Al2SiO4F2 (space group Pnma); r²SCAN; Δa/a (%) per 1% ΔV/V: 0.25; percent change in lattice parameter b per 1% change in volume: 0.38; percent expansion of the c axis for 1% volume expansion: 0.36